First-principles data

We ran GGA-PBEsol on S replacing O in tetragonal Cu6InO8 [I4/mmm] (1 of 16 replaced) and found that its substitutional energy is 2.15 eV. When Zn replacing Ge (4-fold site) in monoclinic Ti2IrGe2 [C2/m] (1 of 12 replaced) is calculated with r²SCAN, the substitutional energy is 0.38 eV. When Se replacing C (next to 6 Cr) in trigonal TaCrGaC [P-3m1] (1 of 8 replaced) is calculated with SOGGA (remark: doubtful: it includes the strain energy of another functional's geometry), the substitutional energy is 2.08 eV. When Ga replacing Au in tetragonal Mg2PdAu4Zn [P4/mmm] (1 of 16 replaced) is calculated with HSE06, the substitutional energy is 0.10 eV. We ran r²SCAN on Pd replacing Ru in rhombohedral TiTa3RuCo7 [R3m] (1 of 4 replaced) (remark: doubtful) and found that its substitutional energy is 0.57 eV. We ran optB86b-vdW on Sn replacing Al (3-fold site) in hexagonal BaSr4InAl5 [P-6m2] (1 of 20 replaced) (remark: doubtful: it includes the strain energy of another functional's geometry) and found that its substitutional energy is -0.81 eV. When Ga substituting for Al (next to 3 Al, 8 Ru and 3 Ti) in Ti2Ru4PtAl3 [Cm] (1 in 9) is calculated with rev-vdW-DF2 (remark: doubtful: it includes the strain energy of another functional's geometry), the substitutional energy is 0.67 eV. We ran MS1 on Ge replacing Si in tetragonal SrCu2SiS4 [I-42m] (1 of 4 replaced) (remark: doubtful: it includes the strain energy of another functional's geometry) and found that its substitutional energy is 1.01 eV. We ran PET-OMat-S (machine-learned potential) on Al replacing Ga in cubic Ti3Ga [Pm-3n] (1 of 8 replaced) and found that its substitutional energy is 0.37 eV. We ran HSE06 on As replacing S in tetragonal MgCd2HgS4 [I-42m] (1 of 16 replaced) (remark: doubtful: the run may have ended in a false, metastable or unconverged electronic or spin state) and found that its substitutional energy is 2.63 eV. We ran r2SCAN+SOC on Be replacing Mg in antifluorite dimagnesium germanide (1 of 32 replaced) and found that its substitutional energy is 1.58 eV. We ran GGA-PBEsol on Se substituting for Te (10-fold site) in La2STe2 [Cmc21] (1 in 12) and found that its substitutional energy is -0.64 eV.